r2SCAN meta-GGA run on Na₃Bi₂NpS₆ (space group C2/m) finished: formation energy = -1.2 eV/atom
r2SCAN+rVV10 run on rhombohedral RbLuO₂ (101̄4) covered by tetragonal SrMoO₄ (112) finished: work of separation = 0.86 J/m², shortest distance across = 2.48 Å, interface dipole = 2.05 eV